Calculated properties

According to r2SCAN meta-GGA, CaF2-type cobalt disilicide has a volume of the conventional unit cell (Z = 4) of 150.2 Å³.
At the r2SCAN meta-GGA level, cubic Ga₄Rh₈Sc₃Li (space group Pm-3m, no. 221) shows a volume of the conventional unit cell (16 atoms) of 228.3 Å³.
At the DFT (PBE) level, orthorhombic TiHfSi₄ (space group F222, no. 22) shows a volume of the conventional unit cell (24 atoms) of 366.7 Å³ and a volume per atom of 15.28 Å³.
According to DFT (PBEsol), Rh3Ir (space group I4/mmm) has a volume of the conventional unit cell (8 atoms) of 109.0 Å³.
At the DFT (PBE) level, SrMn2Al9 (space group P6/mmm) shows a volume of the conventional unit cell (12 atoms) of 220.4 Å³.
At the r2SCAN meta-GGA level, monoclinic NbCa₅O₆ (space group C2/m, no. 12) shows a volume of the conventional unit cell of 312.5 Å³, a number of atoms in the cell of 24 and a volume per atom of 13.02 Å³.
At the DFT (PBE) level, orthorhombic ZnK₂Te₂ (space group Ibam, no. 72) shows a volume of the conventional unit cell of 736.9 Å³ and a number of atoms in the cell of 20.
According to DFT (PBEsol), tetragonal Al₄GaSb₅ (space group I-4m2, no. 119) has a volume of the conventional unit cell of 583.9 Å³ and a number of formula units Z of 2.
According to PET-MAD-S 1.6 (machine-learned potential), tetragonal Pd₂LaSr (space group P4/mmm, no. 123) has a volume of the conventional unit cell of 100.1 Å³ and a number of atoms in the cell of 4.
At the AM05 level, orthorhombic Ag₁₀SiGe (space group Imm2, no. 44) shows a volume of the conventional unit cell of 398.7 Å³ and a number of formula units Z of 2.
According to HSEsol, orthorhombic GaPSe₂S₂ (space group P222, no. 16) has a volume of the conventional unit cell of 345.1 Å³ and a number of atoms in the cell of 12.
According to r²SCAN+rVV10, monoclinic C₇H₆ClNO₃S (space group P2₁/c, no. 14) has a volume of the conventional unit cell (76 atoms) of 838.3 Å³.
At the r²SCAN+rVV10 level, hexagonal MgKBO₃ (space group P6₃/mmc, no. 194) shows a volume of the conventional unit cell (12 atoms) of 130.1 Å³.
At the r²SCAN+rVV10 level, Mg2ZnBeTe4 (space group I-4) shows a volume of the conventional unit cell of 464.5 Å³, a number of formula units Z of 2 and a volume per atom of 29.03 Å³.
According to r2SCAN meta-GGA, orthorhombic Au₄Rh₃La₂ (space group Fmmm, no. 69) has a volume of the conventional unit cell (Z = 4) of 704.9 Å³ and a volume per atom of 19.58 Å³.
According to PET-OMat-S (machine-learned potential), hexagonal Co₃MnNb₂ (space group P6₃/mmc, no. 194) has a volume of the conventional unit cell (Z = 2) of 154.3 Å³.
According to r²SCAN+U, tetragonal barium diuranate (space group I4₁/amd, no. 141) has a volume of the conventional unit cell (40 atoms) of 616.4 Å³.
According to DFT (PBE), trigonal lanthanum yttrium oxide (space group P3m1, no. 156) has a volume of the conventional unit cell (15 atoms) of 227.8 Å³.
At the r²SCAN+rVV10 level, monoclinic Mg₃Cs₂I₈ (space group C2/m, no. 12) shows a volume of the conventional unit cell (26 atoms) of 1129 Å³.
According to RPBE, anglesite (lead sulfate) has a volume of the conventional unit cell (Z = 4) of 381.6 Å³ and a volume per atom of 15.90 Å³.
At the DFT (PBE) level, monoclinic SnSi₃C₂Ge₂ (space group Cm, no. 8) shows a volume of the conventional unit cell of 262.5 Å³ and a number of formula units Z of 2.
At the DFT (PBEsol) level, monoclinic NbTiGeSi₃ (space group C2, no. 5) shows a volume of the conventional unit cell of 173.7 Å³ and a number of formula units Z of 2.
According to HSE06+D3, hexagonal molybdenum sulfide selenide (space group P6₃mc, no. 186) has a volume of the conventional unit cell (Z = 2) of 106.9 Å³ and a volume per atom of 17.82 Å³.
At the r2SCAN meta-GGA level, ZrAsTe (space group Immm) shows a volume of the conventional unit cell of 289.6 Å³ and a number of atoms in the cell of 12.